{"formula": "SrInGe", "sg": "Pnma", "xc": "r2SCAN", "principal EFG component Vzz at the Sr site [×10²¹ V/m²]": 1.39, "ηQ(Sr)": 0.96, "unsigned quadrupole coupling constant (QCC) of Sr [MHz]": 10.3, "highest NQR transition frequency for Sr [MHz]": 1.57, "principal EFG component Vzz at the In site [×10²¹ V/m²]": 5.29, "ηQ(In)": 0.74}
{"formula": "KBa3Hf2Nb2O12", "sg": "P4/mmm, tetragonal", "case": "(201) surface plane", "xc": "r2SCAN+rVV10", "surface energy [J/m^2]": 1.44}